## VTaSi2 (Pmmm, No. 47)
DFT-r2SCAN results
volume of the unit cell: 56.93 Å³
number of atoms in the cell: 4

## hexagonal zinc telluride (P6_3mc, No. 186)
PET-OMat-S+D3(BJ) (machine-learned potential) results
unit cell volume: 112.9 Å³
number of atoms in the cell: 4
volume per atom: 28.22 Å³

## TiPtS4 (P2/m, No. 10)
rev-vdW-DF2 results
volume of the conventional unit cell: 113.4 Å³
number of formula units Z: 1

## Ta4NbMo3C6 (Pm, No. 6)
PET-OMat-S (machine-learned potential) results
cell volume V (14 atoms): 168.5 Å³

## AlB2-type hafnium diboride
DFT-PBE results
unit cell volume (Z = 1): 29.67 Å³

## Rb3Re2O8 (R-3m, No. 166)
DFT-r2SCAN results
unit cell volume (hexagonal axes, Z = 3): 735.9 Å³

## Ca3V12O29(BO3) (P1, No. 1)
DFT-HSE06 results
unit cell volume: 649.9 Å³
number of formula units Z: 1

## Ge3SSeTe (P3m1)
PET-MAD-S 1.6 (machine-learned potential) results
remark: doubtful: it relaxed to a cell whose proportions differ from the given one's by over 8%
cell volume V (6 atoms): 145.2 Å³